Calculated properties

DFT (r2SCAN) gives rhombohedral Ge2N9Ti6 in R-3m, rhombohedral an absolute reflectance anisotropy between polarizations at 800 nm of 2 points.